| Formula | Symmetry | Case | Theory | Volume [Å³ per atom] |
|---|---|---|---|---|
| FeGeTi | Ima2 | nonmagnetic calculation | r2SCAN | 13.4 |
| C3GeSi4 | Pmm2 | 3 GPa | r2SCAN | 12.1 |